DFT results

compound & symmetry & functional & remark & result & observed \\
\hline
AgZn$_{2}$F$_{6}$ & C2/m, no. 12 & r2SCAN meta-GGA & - & energy above hull 44 meV/atom; cohesive energy 3.36 eV/atom; density 5.18 g/cm³ & - \\
wurtzite ZnTe & P63mc & r2SCAN+rVV10 & - & energy above hull 6 meV/atom; cohesive energy 2.62 eV/atom; density 5.70 g/cm³; formation energy with spin-orbit coupling -0.519 eV/atom & ZnTe (F-43m): cohesive energy = 106.3 kcal/mol, or 2.305 eV per atom, density = 5.51 g/cm³ (300 K), formation enthalpy = -119.3 kJ/mol (298 K) \\
ZnCoCl4 & C2221 & r2SCAN+U+rVV10 & - & energy above hull 50 meV/atom; density 3.02 g/cm³ & - \\
Ba$_{2}$TbSbO$_{6}$ & Fm-3m, no. 225 & r2SCAN meta-GGA & 4f levels left out & energy above hull 0.0 meV/atom; density 7.15 g/cm³; formation energy with spin-orbit coupling -2.942 eV/atom & - \\
Fr$_{2}$TaI$_{6}$ & I4/mmm, no. 139 & r2SCAN+rVV10 & - & energy above hull 0.0 meV/atom; density 5.95 g/cm³; formation energy with spin-orbit coupling -1.099 eV/atom & - \\
Ag2CeRb2S4 & C2/m, no. 12 & r2SCAN+rVV10 & - & energy above hull 0.0 meV/atom; cohesive energy 4.05 eV/atom; density 4.77 g/cm³ & - \\
Ba$_{7}$Pt(BO$_{3}$)$_{6}$ & R-3, no. 148 & r2SCAN meta-GGA & - & energy above hull 0.0 meV/atom; cohesive energy 6.18 eV/atom; density 5.33 g/cm³; formation energy with spin-orbit coupling -2.800 eV/atom & - \\
Ca$_{8}$H$_{2}$As$_{4}$O & I4/mmm, no. 139 & r2SCAN meta-GGA & - & energy above hull 16 meV/atom; cohesive energy 3.88 eV/atom; density 3.32 g/cm³ & - \\